Computed values

r²SCAN run on IrNiTi (space group P6_3/mmc), Ir-193 Moessbauer spectrometry finished: Ir isomer shift relative to Ir metal = 1.23 mm/s
r²SCAN run on Ir2U (space group Fd-3m), Ir-193 Moessbauer spectrometry finished: Ir isomer shift relative to Ir metal = 1.17 mm/s
r²SCAN run on IrSc3Y3Te2 (space group P-62m), Ir-193 Moessbauer spectrometry finished: Ir isomer shift relative to Ir metal = 2.39 mm/s